First-principles data

[r2SCAN] MgAg6Ga5 (No. 12): formation energy = 0.01 eV per atom
[vdW-DF2] PtSe2 (No. 205) (remark: doubtful: it includes the strain energy of another functional's geometry): formation energy = 0.06 eV per atom
[r2SCAN] CeAc2CuS5 (No. 36): formation energy = -2.13 eV per atom
[rev-vdW-DF2] Pr2Ga (No. 62): formation energy = -0.40 eV per atom
[r2SCAN+rVV10] La3Bi2Te (No. 71): formation energy = -1.51 eV per atom
[r2SCAN] SrO (P63/mmc): formation energy = -2.89 eV per atom [experiment: SrO (NaCl type, Fm-3m): formation enthalpy -592 kJ/mol (298 K)]
[HSE06+D3] Sc2TeSe2 (Immm): formation energy = -1.76 eV per atom
[r2SCAN+SOC] Pb4SiGe5 (No. 8): formation energy = 0.21 eV per atom